Calculated properties

a-(Ta2O5)0.408(TiO2)0.592 | r2SCAN+rVV10 (remark: a learned potential made the glass) | density: 6.353 g/cm³ | Young's modulus: 96.7 GPa | mean coordination of the cations: 5.62 | mean bond length: 1.942 Å | formation energy: -3.12 eV/atom
Li4In4Sn (space group No. 139) | r2SCAN+rVV10 | density: 5.36 g/cm³ | energy above competing phases: 71 meV/atom | cohesive energy: 2.56 eV/atom | states at Fermi level: 0.30 per eV per atom
ordered WSe1.5S0.5 (space group No. 160) | r2SCAN+rVV10 | density: 8.80 g/cm³ | energy above competing phases: 12 meV/atom | cohesive energy: 5.34 eV/atom
BiCuInSe4 (space group No. 166) | r2SCAN+rVV10 | density: 6.70 g/cm³ | energy above competing phases: 22 meV/atom | cohesive energy: 3.32 eV/atom | states at Fermi level: 0.14 per eV per atom
MgSnBi2 (space group No. 122) | r2SCAN | density: 6.195 g/cm³ | mean distance to the nearest neighbour: 2.892 Å | lattice constant a: 6.726 Å | lattice constant c: 13.30 Å | mean distance from the Bi site to its 4 nearest neighbours: 2.901 Å
a-Si0.6B0.4O0.57N0.82 | r2SCAN+rVV10 (remark: a learned potential made the glass) | density: 2.499 g/cm³ | Young's modulus: 143.442 GPa | mean coordination of the cations: 3.574 | mean bond length: 1.610 Å | formation energy: -1.645 eV/atom
TiGe5 (space group P21/m) | r2SCAN | density: 5.60 g/cm³ | energy above competing phases: 74 meV/atom | cohesive energy: 4.16 eV/atom | states at Fermi level: 0.18 per eV per atom
a-(SiO2)0.86(MgO)0.14 | r2SCAN+rVV10 (remark: a learned potential made the glass) | density: 2.32 g/cm³
TcClF3 (space group No. 176) | r2SCAN+rVV10 | density: 3.74 g/cm³ | energy above competing phases: 23 meV/atom | cohesive energy: 4.15 eV/atom
a-(SnO2)0.595(ZnO)0.324(In2O3)0.081 | r2SCAN+rVV10 (remark: a learned potential made the glass) | density: 6.405 g/cm³ | Young's modulus: 110.502 GPa | mean coordination of the cations: 5.362 | mean bond length: 2.064 Å | formation energy: -1.712 eV/atom
Pd6Ag2Sn (space group C2/m) | r2SCAN (remark: elastically unstable) | density: 11.2 g/cm³
YFe2Ge2 (space group No. 139) | revTPSS | density: 7.31 g/cm³ | states at Fermi level: 0.42 per eV per atom
CuIrO2 (space group No. 10) | r2SCAN | density: 10.50 g/cm³ | energy above competing phases: 203 meV/atom | cohesive energy: 4.71 eV/atom | states at Fermi level: 0.38 per eV per atom
YAuF6 (space group No. 148) | PBEsol | density: 4.523 g/cm³ | mean distance to the nearest neighbour: 2.109 Å
Cs2GaF5 (space group No. 123) | r2SCAN | density: 4.147 g/cm³ | mean distance to the nearest neighbour: 2.192 Å | lattice constant a: 6.572 Å | lattice constant c: 3.991 Å | mean distance from the Cs site to its 10 nearest neighbours: 3.134 Å
Mn2FeRuO6 (space group No. 146) | r2SCAN+U | density: 5.61 g/cm³ | energy above competing phases: 66 meV/atom
amorphous Ge7Se93 | r2SCAN+rVV10 (remark: a learned potential made the glass) | density: 4.18 g/cm³
Ti2Te (space group No. 194) | r2SCAN | density: 6.126 g/cm³ | mean distance to the nearest neighbour: 2.783 Å | lattice constant a: 3.419 Å | lattice constant c: 11.96 Å | mean distance from the Te site to its 6 nearest neighbours: 2.783 Å
InCuS2 (space group No. 166) | HSE06 | density: 4.406 g/cm³ | mean distance to the nearest neighbour: 2.262 Å | lattice constant a: 3.877 Å | lattice constant c: 21.07 Å | mean distance from the In site to its 6 nearest neighbours: 2.624 Å; vs experiment: InCuS2 (roquesite, I-42d): density = 4.74 g/cm³ (X-ray density)
Sc2Ti2O7 (space group No. 227) | r2SCAN | density: 4.20 g/cm³ | cohesive energy: 6.88 eV/atom
a-(In2O3)0.37(SnO2)0.329(ZnO)0.192(SiO2)0.11 | r2SCAN+rVV10 (remark: a learned potential made the glass) | density: 6.33 g/cm³
Na3AlP2 (space group Ibam) | r2SCAN+rVV10 | density: 1.99 g/cm³ | energy above competing phases: -62 meV/atom | cohesive energy: 3.02 eV/atom; vs experiment: density = 1.94 g/cm³ (orthorhombic, X-ray density)
BaBi2Ru8O24 (space group Cm) | r2SCAN+rVV10 | density: 6.28 g/cm³ | energy above competing phases: 33 meV/atom | cohesive energy: 4.96 eV/atom
amorphous Sn64Ge21In15 oxide | r2SCAN+rVV10 (remark: a learned potential made the glass) | density: 6.205 g/cm³ | Young's modulus: 110.989 GPa | mean coordination of the cations: 5.570 | mean bond length: 2.037 Å | formation energy: -1.734 eV/atom
ordered Sr0.25Ca0.75GaSi (space group No. 187) | r2SCAN | density: 3.76 g/cm³ | energy above competing phases: 12 meV/atom | cohesive energy: 3.70 eV/atom | states at Fermi level: 0.30 per eV per atom
NiZnSi (space group No. 74) | r2SCAN | density: 6.109 g/cm³ | mean distance to the nearest neighbour: 2.382 Å | lattice constant a: 5.228 Å | lattice constant b: 5.443 Å | lattice constant c: 5.815 Å | mean distance from the Si site to its 10 nearest neighbours: 2.601 Å
SrZn2O(TeO3)2 (space group No. 155) | r2SCAN | density: 4.57 g/cm³ | energy above competing phases: 102 meV/atom | cohesive energy: 4.04 eV/atom
KYb3F10 (space group No. 225) | r2SCAN | density: 6.74 g/cm³
orthorhombic WO2 (space group Pnma) | r2SCAN+U | density: 10.94 g/cm³; vs experiment: WO2 (P21/c): density = 11 g/cm³
RuW17Se36 (space group No. 38), spin-restricted | HSE06+D3 | density: 9.86 g/cm³
KTmAgO2 (space group No. 11) | r2SCAN | density: 7.25 g/cm³ | energy above competing phases: 45 meV/atom | states at Fermi level: 0.05 per eV per atom
RaPbO3 (space group Pm-3m) | r2SCAN | density: 9.78 g/cm³ | energy above competing phases: -25 meV/atom | cohesive energy: 4.38 eV/atom | states at Fermi level: 0.13 per eV per atom